Calculated properties

Crystal	Space group	Theory	Optimally tuned α_SR [%]	Position variance ⟨r²⟩ − ⟨r⟩² of the tuning Wannier function [Å²]
Rb3S4Ta	I-43m	an optimally tuned hybrid (PBE-based)	31.1	2.32
Cl2CsI	R-3m	an optimally tuned hybrid (PBE-based)	45.8	2.43
CuK2NbSe4	Fddd	an optimally tuned hybrid (PBE-based)	29.8	2.55
Br2Cd3Se2	P-4m2	an optimally tuned hybrid (PBE-based)	46.0	1.73
Tl(IO3)3	R-3	an optimally tuned hybrid (PBE-based)	24.1	0.93
O8SrTl4V2	I41/a	an optimally tuned hybrid (PBE-based)	19.5	4.46
LiLu5S8	C2/m	an optimally tuned hybrid (PBE-based)	32.0	2.23
BeLa2O4	P21/c	an optimally tuned hybrid (PBE-based)	25.4	1.46